First-principles data

compound; symmetry; theory; conventional cell volume (Z = 2) [Å³]
Ti5O9; Cm; r²SCAN; 315.3